Computed values

* monoclinic Zr2SiO6 (C2/c, #15): r2SCAN total spin moment 0.00 μB per formula unit
* BaMgSn2Se6 (P21/c): r2SCAN+rVV10 magnetic moment 0.00 μB/formula unit
* ErMnSi (Pnma): r2SCAN (remark: 4f moments left out) total magnetic moment 0.00 μB per formula unit
* hexagonal Ni2Au3Sr (P6/mmm, #191): r2SCAN total spin moment 0.49 μB/formula unit
* orthorhombic AlNiNa2F7 (Imma, #74): PBEsol (remark: other calculations of this phase find no net moment) total magnetic moment 2.00 μB/formula unit
* CdI2-type manganese diiodide: optB86b-vdW magnetic moment 0.00 μB per formula unit
* monoclinic Al2Cu6CoRh3 (Cm, #8): r2SCAN+rVV10 (remark: another spin order may be lower) net magnetic moment per f.u. 2.71 μB
* orthorhombic Ba2Si5N8 (Pmn21, #31): r2SCAN net moment 0.00 μB/formula unit
* Li2MgSb (F-43m): r2SCAN (remark: the magnetic order is undecided) magnetic moment 0.78 μB per formula unit
* tetragonal SnAu2Gd2 (P4/mbm, #127): PBE+U (remark: other calculations of this phase find no net moment) net magnetic moment per f.u. 14.56 μB
* tetragonal YCaO2 (P4/mmm, #123): PBEsol total spin moment per formula unit 0.00 μB
* monoclinic Sr9Tl10O14 (C2/m, #12): r2SCAN net magnetic moment 0.00 μB/formula unit
* trigonal Pt2VSe5Te (P3m1, #156): LDA (remark: another spin order may be lower) magnetic moment 1.28 μB/formula unit
* LuNiSi (Pnma): r2SCAN magnetic moment per formula unit 0.00 μB
* half-Heusler SnAlLi (F-43m, #216): r2SCAN net moment 0.00 μB/formula unit
* Mo2SeS3 (P21/m): r2SCAN+rVV10 total magnetic moment per formula unit 0.00 μB
* CaGdO2 (R-3m): r2SCAN total spin moment per formula unit 0.00 μB
* orthorhombic Ni2PdIr3Fe2 (Pmm2, #25): PBE (remark: not the ground state) total magnetic moment 7.55 μB per formula unit
* Bi2MnAlO6 (R3): WC (remark: another spin order may be lower) magnetic moment 4.0 μB/formula unit
* MgUZr22O24N16 (Pm): r2SCANh net moment 0.00 μB/formula unit
* cubic BiAg4Ce (F-43m, #216): r2SCAN magnetic moment 0.00 μB/formula unit
* rhombohedral SnS3 (R-3m, #166): r2SCAN+rVV10 total spin moment 0.00 μB per formula unit
* orthorhombic AuRbC4 (Pmma, #51): r2SCAN+rVV10 total magnetic moment 0.00 μB per formula unit
* BaFeSeO6 (P312): r2SCAN (remark: another spin order may be lower) total spin moment 2.00 μB per formula unit
* β-triberyllium dinitride: r2SCAN magnetic moment per formula unit 0.00 μB
* hexagonal PbBr2 (lead dibromide) (P-62m, #189): HSEsol magnetic moment 0.00 μB per formula unit
* rhombohedral Zr16N17 (R-3m, #166): r2SCAN net magnetic moment per f.u. 0.00 μB
* orthorhombic Ga2BeSiN4 (C2221, #20): r2SCAN net magnetic moment per f.u. 0.00 μB
* rutile chromium(IV) oxide (P42/mnm, #136): SOGGA (remark: not the ground state) net moment 0.00 μB/formula unit
* rhombohedral Ni3CoSrO8 (R-3m, #166): HSE06 (remark: another spin order may be lower) magnetic moment 1.00 μB/formula unit
* rhombohedral Ga2(SeO4)3 (gallium(III) selenate) (R-3, #148): HSE06 net magnetic moment 0.00 μB/formula unit
* MgSc2MoO6 (P1): r2SCAN+U total spin moment 0.00 μB per formula unit